First-principles data

| Compound | Space group | Functional | Result |
|---|---|---|---|
| Ir2ZnIn | Fm-3m, no. 225 | r²SCAN | convex hull distance ΔE_hull 64 meV per atom; E_coh 4.70 eV atom⁻¹; density of states at the Fermi level 0.25 per eV per atom; bare Sommerfeld coefficient 2.32 mJ/(mol K²); mass density 15.44 g/cm³; formation energy with SOC -0.146 eV atom⁻¹ |
| Co3Al | Fm-3m, no. 225 | r²SCAN | convex hull distance ΔE_hull 43 meV per atom; E_coh 4.67 eV atom⁻¹; density of states at the Fermi level 0.71 per eV per atom; bare Sommerfeld coefficient 6.72 mJ/(mol K²); mass density 7.48 g/cm³ |
| Na3MnRh2Se6 | C2/m, no. 12 | r²SCAN | convex hull distance ΔE_hull 33 meV per atom; E_coh 3.59 eV atom⁻¹; density of states at the Fermi level 0.36 per eV per atom; bare Sommerfeld coefficient 10.2 mJ/(mol K²); mass density 5.37 g/cm³ |
| SrRh3P3 | C2/m, no. 12 | r²SCAN | convex hull distance ΔE_hull 72 meV per atom; E_coh 4.98 eV atom⁻¹; density of states at the Fermi level 0.37 per eV per atom; bare Sommerfeld coefficient 6.09 mJ/(mol K²); mass density 6.30 g/cm³ |
| TaMoIr6 | P4/mmm | r²SCAN | convex hull distance ΔE_hull 40 meV per atom; E_coh 7.56 eV atom⁻¹; density of states at the Fermi level 0.48 per eV per atom; bare Sommerfeld coefficient 9.04 mJ/(mol K²); mass density 20.29 g/cm³; formation energy with SOC -0.513 eV atom⁻¹ |
| Hf3Ag2In3 | Immm, no. 71 | r²SCAN | convex hull distance ΔE_hull 37 meV per atom; E_coh 4.16 eV atom⁻¹; density of states at the Fermi level 0.40 per eV per atom; bare Sommerfeld coefficient 7.52 mJ/(mol K²); mass density 11.24 g/cm³; formation energy with SOC -0.158 eV atom⁻¹ |
| La4P2Te | R-3m | r2SCAN+rVV10 | convex hull distance ΔE_hull 53 meV per atom; E_coh 5.36 eV atom⁻¹; density of states at the Fermi level 0.46 per eV per atom; bare Sommerfeld coefficient 7.63 mJ/(mol K²); mass density 5.54 g/cm³; formation energy with SOC -1.576 eV atom⁻¹ |
| La2Ni4ZnGa3 | P-4m2, no. 115 | r²SCAN | convex hull distance ΔE_hull 26 meV per atom; E_coh 4.15 eV atom⁻¹; density of states at the Fermi level 0.73 per eV per atom; bare Sommerfeld coefficient 17.3 mJ/(mol K²); mass density 7.56 g/cm³ |
| Ti2V2In | I4/mmm, no. 139 | r²SCAN | convex hull distance ΔE_hull 17 meV per atom; E_coh 4.36 eV atom⁻¹; density of states at the Fermi level 0.87 per eV per atom; bare Sommerfeld coefficient 10.30 mJ/(mol K²); mass density 6.19 g/cm³ |
| V2Ru | P-3m1, no. 164 | r²SCAN | convex hull distance ΔE_hull 8 meV per atom; E_coh 5.58 eV atom⁻¹; density of states at the Fermi level 0.47 per eV per atom; bare Sommerfeld coefficient 3.33 mJ/(mol K²); mass density 8.52 g/cm³ |
| Ce2BiSbSe2 | P-4m2, no. 115 | r2SCAN+rVV10 | convex hull distance ΔE_hull 0.0 meV per atom; E_coh 4.84 eV atom⁻¹; density of states at the Fermi level 0.18 per eV per atom; bare Sommerfeld coefficient 2.52 mJ/(mol K²); mass density 7.65 g/cm³; formation energy with SOC -1.593 eV atom⁻¹ |
| SrCaAu2Sb2 | P-3m1, no. 164 | r2SCAN+rVV10 | convex hull distance ΔE_hull 2 meV per atom; E_coh 3.85 eV atom⁻¹; density of states at the Fermi level 0.04 per eV per atom; bare Sommerfeld coefficient 0.54 mJ/(mol K²); mass density 8.04 g/cm³; formation energy with SOC -0.958 eV atom⁻¹ |
| Ta6RhIr5 | Immm, no. 71 | r²SCAN | convex hull distance ΔE_hull 12 meV per atom; E_coh 8.03 eV atom⁻¹; density of states at the Fermi level 0.69 per eV per atom; bare Sommerfeld coefficient 19.7 mJ/(mol K²); mass density 18.84 g/cm³; formation energy with SOC -0.634 eV atom⁻¹ |
| TiNb6Mo5 | Cmmm, no. 65 | r²SCAN | convex hull distance ΔE_hull 18 meV per atom; E_coh 6.05 eV atom⁻¹; density of states at the Fermi level 0.91 per eV per atom; bare Sommerfeld coefficient 25.8 mJ/(mol K²); mass density 8.95 g/cm³ |
| YRu2B2 | I4/mmm, no. 139 | r²SCAN | convex hull distance ΔE_hull 63 meV per atom; E_coh 6.37 eV atom⁻¹; density of states at the Fermi level 0.37 per eV per atom; bare Sommerfeld coefficient 4.35 mJ/(mol K²); mass density 7.05 g/cm³ |
| Mg8Ag2Sn | Imm2, no. 44 | r²SCAN | convex hull distance ΔE_hull 65 meV per atom; E_coh 2.16 eV atom⁻¹; density of states at the Fermi level 0.31 per eV per atom; bare Sommerfeld coefficient 8.0 mJ/(mol K²); mass density 3.77 g/cm³; formation energy with SOC -0.101 eV atom⁻¹ |